Simulation summary

Mn2IrRu2PtAl2 in P-4m2 by DFT (LDA) (remark: another spin order may be lower) -> magnetic moment per formula unit 7.03 μB
CoFeF6 in P21 by r²SCAN+U -> magnetic moment per formula unit 0.00 μB
La2TiCoO6 in Fm-3m by DFT-r2SCAN (remark: another spin order may be lower) -> magnetic moment per formula unit 3.0 μB
CuMg30GaV16O72 in P3 by DFT-r2SCAN -> magnetic moment per formula unit 0.00 μB
HfTa4N3 in R-3m by DFT-r2SCAN -> magnetic moment per formula unit 0.00 μB
Tl5Nb4Se8 in R3m by r²SCAN+rVV10 -> magnetic moment per formula unit 0.00 μB
Ti2Ir3O10 in Cmmm by DFT-r2SCAN -> magnetic moment per formula unit 0.00 μB
LaPd6Si3 in P4/mmm by DFT-r2SCAN -> magnetic moment per formula unit 0.00 μB
1T-HfTe2 by rev-vdW-DF2 -> magnetic moment per formula unit 0.00 μB
Ca4GeSe5 in P21/m by r²SCAN+rVV10 -> magnetic moment per formula unit 0.00 μB
Ru2Si in P63/mmc by DFT-r2SCAN (remark: another spin order may be lower) -> magnetic moment per formula unit 1.24 μB
LiGeI3 in R3c by r²SCAN+rVV10 -> magnetic moment per formula unit 0.00 μB
RbCeGeS4 in P21/m by r²SCAN+rVV10 -> magnetic moment per formula unit 0.00 μB
NeHg2SbF6 in P2/m by r²SCAN+rVV10 -> magnetic moment per formula unit 0.00 μB
ThCr2Si2-type PuCo2Si2 by DFT-r2SCAN -> magnetic moment per formula unit 0.00 μB
C9H8MnO8 in P-1 by r²SCAN+rVV10 -> magnetic moment per formula unit 0.00 μB
PtMo2O8 in P2/c by DFT-HSE06 -> magnetic moment per formula unit 0.00 μB
TaRhPtMn in I-4m2 by DFT-r2SCAN -> magnetic moment per formula unit 0.00 μB
Nb6N7 in R-3 by DFT-PBEsol -> magnetic moment per formula unit 0.00 μB
Li2Ni2BiO6 in C2221 by DFT-r2SCAN (remark: another spin order may be lower) -> magnetic moment per formula unit 2.99 μB
rock-salt LaTe by r²SCAN+rVV10 -> magnetic moment per formula unit 0.00 μB
La6RhO12 in R-3 by DFT-r2SCAN -> magnetic moment per formula unit 3.00 μB
Y4BiPdTe3 in R3m by r²SCAN+rVV10 -> magnetic moment per formula unit 0.00 μB
Fe7Co in Pmmm by DFT-PBEsol (remark: doubtful) -> magnetic moment per formula unit 3.07 μB
AlNbTe2Br5 in C2/m by r²SCAN+rVV10 -> magnetic moment per formula unit 0.00 μB
Mg3ZnSe4 in P-43m by HSEsol -> magnetic moment per formula unit 0.00 μB
V4Mn7NiGa4 in P-43m by DFT-PBEsol (remark: doubtful; another spin order may be lower) -> magnetic moment per formula unit 5.46 μB
Pd2SnS6 in P-3m1 by r²SCAN+rVV10 -> magnetic moment per formula unit 0.00 μB
RbKPd2F6 in Pmma by DFT-r2SCAN -> magnetic moment per formula unit 0.00 μB
K2Cr2O5 in C2/m by r²SCAN+U -> magnetic moment per formula unit 0.00 μB
NiPtPdCu in F-43m by AM05 (remark: another spin order may be lower) -> magnetic moment per formula unit 1.31 μB
KAg2VS4 in I-42m by DFT-r2SCAN -> magnetic moment per formula unit 0.00 μB